We ran r2SCAN+rVV10 on AsTe2 (C2) and found that its energy of exfoliation is 21.2 meV Å⁻².